First-principles data

Calculations on monoclinic MnFeIn2O6 [Pc, #7] with r²SCAN yield a conventional cell volume of 225.6 Å³, a number of formula units Z of 2 and a volume per atom of 11.28 Å³.

With r²SCAN, we obtain for hexagonal Sc3NiRh2Ga3 [P-62m, #189] a unit cell volume (Z = 1) of 145.6 Å³.

Calculations on monoclinic MgAl3SiN5 [P2_1, #4] with r²SCAN+rVV10 yield a unit-cell volume of 416.8 Å³ and a number of formula units Z of 4.

Calculations on orthorhombic LiCu5F12 [Cmmm, #65] with r²SCAN yield a cell volume V of 401.8 Å³ and a number of atoms in the cell of 36.

Calculations on hexagonal HfMoN2 [P-6, #174] with GGA-PBEsol yield a conventional cell volume (12 atoms) of 135.6 Å³.

Calculations on cubic Ni2AgSn [F-43m, #216] with r²SCAN yield a volume of the conventional unit cell of 234.3 Å³ and a number of atoms in the cell of 16.

Calculations on CuGeAs2 [I-42d] with GGA-PBEsol yield a unit-cell volume of 336.6 Å³ and a number of atoms in the cell of 16.

With GGA-PBEsol, we obtain for FeSi-type RuSi [P213] a unit-cell volume of 103.2 Å³, a number of atoms in the cell of 8 and a volume per atom of 12.90 Å³.

With r²SCAN+U, we obtain for monoclinic MgNiGe2O6 [C2/c, #15] a unit cell volume (40 atoms) of 432.4 Å³ and a volume per atom of 10.81 Å³.

With PET-OMAD-S (machine-learned potential), we obtain for W3Mo3B2P2 [Amm2] a unit cell volume of 252.0 Å³ and a number of formula units Z of 2.

Calculations on orthorhombic Ni5Sn [Cmmm, #65] with r²SCAN yield a cell volume V of 143.0 Å³ and a number of atoms in the cell of 12.

With r²SCAN, we obtain for La3Li3Bi4 [I-43d] a unit-cell volume (40 atoms) of 1077 Å³.